{"compound": "diindium selenide (In2Se)", "space_group": "P-3m1, #164", "method": "rSCAN", "cell volume per atom [Å³/atom]": 27.7}
{"compound": "barium tetragermanate (BaGe4O9)", "space_group": "P321, #150", "system": "at 300 K", "method": "r²SCAN", "lattice contribution to the thermal conductivity along a within one grain of size 100 nm [W/m·K]": 1.7, "lattice thermal conductivity along the b axis within a single 100 nm grain [W/m·K]": 1.7, "phonon thermal conductivity in the c direction inside one 100 nm grain [W/m·K]": 4.8}
{"compound": "S2Sc3Si", "space_group": "Immm, #71", "method": "r²SCAN", "degree of elongation of the equilibrium particle shape": 1.02, "equilibrium crystal shape (ECS) flatness": 1.001, "area-weighted mean surface energy from the Wulff construction [J/m2]": 0.75, "formation energy of a 5-nanometer particle [eV per atom]": -1.573, "sphericity of the Wulff shape": 0.81}
{"compound": "CuGa3", "space_group": "P42/mnm", "method": "HSE", "theoretical band gap [eV]": 0.00}
{"compound": "AsPtSc", "space_group": "F-43m, #216", "method": "M06-HF", "theoretical band gap [eV]": 3.58}
{"compound": "CuGaTeSe", "space_group": "Cc", "method": "HSE06 with spin–orbit coupling", "relaxation-time-normalized electrical conductivity of the undoped crystal at 900 K [×10¹⁸ per Ω m s]": 0.0015}
{"compound": "FeB-type TiSi", "space_group": "Pnma", "system": "dilute B solute on Si's site", "method": "r²SCAN", "solution energy at the solubility limit [eV]": 1.12, "solute-induced volume change [Å³ per solute atom]": -8.2}
{"compound": "AuPdPtY", "space_group": "Pmmm, #47", "method": "r²SCAN", "unscreened Drude plasma frequency ħω_p [eV]": 3.17, "lowest bare plasma energy over all polarisations [eV]": 2.97, "position of the lowest plasmon resonance [eV]": 12.55, "solar absorptance at zero transmittance [%]": 43, "visible light transmission (VLT) through a 10 nm film [%]": 15, "energy width ΔE of the hyperbolic window [eV]": 0.00}